r2SCAN meta-GGA gives CaO₆PtSr₂ (P2₁/c) a calculated band gap with SOC of 0.00 eV.

HSE06 hybrid DFT gives Ca₂F₇Ga (Pnma) a calculated lowest direct bandgap of 8.87 eV and a calculated band gap with SOC of 8.87 eV.

r2SCAN meta-GGA gives Ca₃Cu₄Si₄(411) (Immm) a WF of 3.58 eV.

r2SCAN+rVV10 predicts that In₃PuSc₂Te₆ (C2/m) has an E above hull of 40 meV per atom, an energy of cohesion of 3.90 eV/atom, a density of 6.33 g/cm^3 and a SOC-corrected formation energy of -0.955 eV/atom.

r2SCAN meta-GGA gives AlCo₂Mn (Fm-3m) (evaluated at temperature T = 300 K) an ω at 50% κph accumulation of 144 cm⁻¹ and an ω at 90% κph accumulation of 225 cm⁻¹.

r2SCAN meta-GGA predicts that LaNi₃Rh₂ (Cmmm) has a density of 9.453 g/cm^3, a mean nearest-neighbour (NN) spacing of 2.540 Å, a unit-cell parameter a of 5.302 Å, a b-axis length of 8.660 Å, a lattice constant c of 3.985 Å and a mean bond length between the Rh site and its 8 nearest neighbours of 2.562 Å.

r2SCAN+U gives CuF₆Hf (I4/mmm) a ⟨q_Bader⟩(Cu) of 1.54 e, a ⟨q_Bader⟩(Hf) of 2.94 e and a ⟨q_Bader⟩(F) of -0.75 e.

HSE06 hybrid DFT gives antisite W on the Zn sublattice (W_Zn) in N₄WZn₃ (Pmn2₁) (Wyckoff site 4b, x = 0.25, y = 0.33, z = 0.5) a (+4/+3) CTL above the VBM of 0.98 eV, a (+4/+3) CTL below the CBM of 2.86 eV, a (+3/+2) CTL above the VBM of 1.56 eV, a (+3/+2) CTL below the CBM of 2.28 eV, a (+2/+1) CTL above the VBM of 2.26 eV and a (+2/+1) CTL below the CBM of 1.59 eV.

r2SCAN meta-GGA predicts that F₆MgPb (R-3) has a wavenumber of the most intense Raman band of 565 cm⁻¹, a percentage contribution of the strongest mode to the total integrated Raman intensity of 53, a scattering efficiency of the strongest Raman line of 160 ×10⁻⁹ per cm per sr, a total Raman scattering efficiency of 300 ×10⁻⁹ per cm per sr and a ⟨ε∞⟩ of 2.30.

r2SCAN meta-GGA predicts that Pt₃Si₄Y₂Zn (P-4m2) has a number of 3p electrons per silicon atom in filled states of 3.0 and a centre of gravity of the occupied Si 3p states with respect to the Fermi energy of -4.14 eV.

HSE06+SOC gives AlP/Al0.6875Ga0.3125P on AlP(001) a conduction-band edge of Al₀.₆₈₇₅Ga₀.₃₁₂₅P above that of AlP of 0.163 eV, a valence-band edge of AlP above that of Al₀.₆₈₇₅Ga₀.₃₁₂₅P of -0.191 eV, a calculated band gap Eg of AlP of 2.25 eV and a calculated band gap Eg of Al₀.₆₈₇₅Ga₀.₃₁₂₅P of 2.22 eV.

r2SCAN+rVV10 predicts that AuLa₅Se₈ (I-4) has a rate of change of the band gap with pressure of 6.5 meV/GPa, a calculated hydrostatic deformation potential of the gap (dE_g/dlnV) of -0.43 eV, a calculated change in the smallest direct energy gap per unit volumetric strain of -0.38 eV and a bulk modulus −V(∂P/∂V) of 65.6 GPa.

r2SCAN+rVV10 predicts that Rb3Na3MgI8 (R-3m) has an E above hull of 35 meV per atom, an energy of cohesion of 2.78 eV/atom, a density of 3.67 g/cm^3 and a SOC-corrected formation energy of -1.473 eV/atom.

r2SCAN meta-GGA gives ScCu5Zn7 (Imm2) a ⟨q_Bader⟩(Sc) of 1.61 e, a ⟨q_Bader⟩(Cu) of -0.30 e and a ⟨q_Bader⟩(Zn) of -0.01 e.

r2SCAN meta-GGA gives N₃NiSr (C2/m) a largest ωLO among the polar modes of 1995 cm⁻¹.

r2SCAN meta-GGA predicts that Al₅Ba₄CaSn (P-6m2) has a mean atomic volume of 30.8 Å³ per atom.